{"formula": "Ca2Ru", "sg": "Fm-3m", "xc": "LDA", "cell volume V (Z = 4) [Å³]": 296.6, "volume per atom [Å³]": 24.71}
{"formula": "triclinic HgVO₃", "sg": "No. 2", "xc": "r2SCAN+rVV10", "unit cell volume (Z = 2) [Å³]": 140.3}
{"formula": "cubic Sr₆AlGaO₂", "sg": "No. 225", "xc": "BLYP", "volume of the conventional unit cell [Å³]": 1149, "number of formula units Z": 4}
{"formula": "BaZrN2", "sg": "P4/nmm", "xc": "B3LYP", "volume of the conventional unit cell (Z = 2) [Å³]": 149.8}
{"formula": "trigonal Mg₂GeO₄ (magnesium orthogermanate)", "sg": "No. 164", "xc": "rigid-ion Morse (force field)", "unit-cell volume (14 atoms) [Å³]": 159.6, "volume per atom [Å³]": 11.40}
{"formula": "AgHgH3", "sg": "Pm-3m", "xc": "PET-MAD-S 1.6 (machine-learned potential)", "unit cell volume (Z = 1) [Å³]": 57.98, "volume per atom [Å³]": 11.60}
{"formula": "PaOBr3", "sg": "C2/m", "xc": "r2SCAN+rVV10", "cell volume V (20 atoms) [Å³]": 575.0}
{"formula": "tetragonal BaSe₃ (barium triselenide)", "sg": "No. 113", "xc": "r2SCAN", "unit cell volume [Å³]": 231.8, "number of formula units Z": 2, "volume per atom [Å³]": 28.97}
{"formula": "hexagonal Hf₆AlP₂", "sg": "No. 189", "xc": "r2SCAN+rVV10", "conventional cell volume (18 atoms) [Å³]": 331.9, "volume per atom [Å³]": 18.44}
{"formula": "Sn2Te2Se", "sg": "R-3m", "xc": "r2SCAN+rVV10", "unit cell volume (hexagonal axes) [Å³]": 446.7, "number of formula units Z": 3}
{"formula": "alpha-calcium difluoride", "xc": "HSE06", "cell volume V [Å³]": 163.4, "number of atoms in the cell": 12, "volume per atom [Å³]": 13.62}
{"formula": "rhombohedral PdIr₃GeSi₃", "sg": "No. 146", "xc": "PET-OMat-S (machine-learned potential)", "unit-cell volume (hexagonal axes) [Å³]": 338.3, "number of atoms in the cell": 24}
{"formula": "orthorhombic RuS₂ (ruthenium(IV) sulfide)", "sg": "No. 58", "xc": "PBE+D3(BJ)", "conventional cell volume (Z = 2) [Å³]": 90.50}
{"formula": "orthorhombic Li₂BaGe", "sg": "No. 59", "xc": "r2SCAN+rVV10", "unit cell volume [Å³]": 197.7, "number of atoms in the cell": 8}
{"formula": "high-temperature clinoenstatite (MgSiO3)", "sg": "C2/c", "xc": "r2SCAN", "conventional cell volume (40 atoms) [Å³]": 428.8}
{"formula": "trigonal MoSi₄C₅", "sg": "No. 156", "xc": "GFN1-xTB (tight binding)", "unit cell volume [Å³]": 118.6, "number of formula units Z": 1}
{"formula": "pyrite-type SnO2", "sg": "Pa-3", "xc": "PBEsol", "conventional cell volume (12 atoms) [Å³]": 133.6}
{"formula": "monoclinic Cd₄Se₃Te", "sg": "No. 8", "xc": "LDA", "cell volume V [Å³]": 463.7, "number of atoms in the cell": 16}
{"formula": "tetragonal In₃N₂As", "sg": "No. 119", "xc": "PBEsol", "unit cell volume [Å³]": 228.7, "number of atoms in the cell": 12}
{"formula": "trigonal Ge₅Si₃", "sg": "No. 156", "xc": "PBE", "cell volume V [Å³]": 178.8, "number of atoms in the cell": 8, "volume per atom [Å³]": 22.35}
{"formula": "orthorhombic ScTe₃", "sg": "No. 63", "xc": "vdW-DF3-opt2", "unit cell volume [Å³]": 444.8, "number of atoms in the cell": 16, "volume per atom [Å³]": 27.80}
{"formula": "orthorhombic TaZrMo₂P₄", "sg": "No. 38", "xc": "BEEF-vdW", "unit cell volume [Å³]": 253.3, "number of formula units Z": 2, "volume per atom [Å³]": 15.83}
{"formula": "TiMnO₃-II", "xc": "PBEsol", "remark": "not the ground state", "conventional cell volume (hexagonal axes, Z = 6) [Å³]": 314.6}
{"formula": "tetragonal Pd₁₄AgSb", "sg": "No. 123", "xc": "r2SCAN", "unit cell volume (Z = 1) [Å³]": 245.1}
{"formula": "orthorhombic Y₅PtBi₂", "sg": "No. 62", "xc": "r2SCAN+rVV10", "volume of the unit cell [Å³]": 896.6, "number of formula units Z": 4}
{"formula": "triclinic Sr₂CoSbO₆", "sg": "No. 2", "xc": "r2SCAN+U", "unit cell volume [Å³]": 123.9, "number of atoms in the cell": 10}
{"formula": "CeAsN", "sg": "P4/nmm", "xc": "r2SCAN", "unit cell volume (Z = 2) [Å³]": 117.8}
{"formula": "monoclinic RuNiSi₂", "sg": "No. 4", "xc": "PET-OMat-S+D3(BJ) (machine-learned potential)", "unit cell volume [Å³]": 94.85, "number of atoms in the cell": 8, "volume per atom [Å³]": 11.86}
{"formula": "orthorhombic Sc₂SnSe₄", "sg": "No. 62", "xc": "r2SCAN+rVV10", "cell volume V (28 atoms) [Å³]": 677.9}
{"formula": "triclinic Hg₃Ga₂Sn₆I₁₄Br₂Cl₈", "sg": "No. 2", "xc": "r2SCAN", "unit-cell volume [Å³]": 1385, "number of atoms in the cell": 35}
{"formula": "TiTa8AlC6", "sg": "P-6m2", "xc": "r2SCAN", "remark": "doubtful", "cell volume V (16 atoms) [Å³]": 207.3}
{"formula": "Ag2Te4O11", "sg": "P-1", "xc": "r2SCAN", "unit cell volume (34 atoms) [Å³]": 449.5}